weberite-type La3TaO7, O 1s core-level photoemission, reference: IrO2, in space group 136
functional: DFT-r2SCAN
BE relative to the VBM: 527.62 eV
BE shift: -2.38 eV
initial-state contribution to the core-level shift: -3.72 eV
final-state part of the XPS binding energy shift: 1.34 eV

SnTa2O6 in C2/c, Sn 3d core level, reference: white tin, in space group 141
functional: DFT-r2SCAN
BE relative to the VBM: 485.19 eV
BE shift: 0.29 eV
initial-state contribution to the core-level shift: -1.42 eV
final-state part of the XPS binding energy shift: 1.70 eV